GeOF2 (C2/m, No. 12) by r2SCAN+rVV10 => magnitude of the O quadrupole coupling constant 8.12 MHz, highest nuclear quadrupole resonance frequency of oxygen 2.20 MHz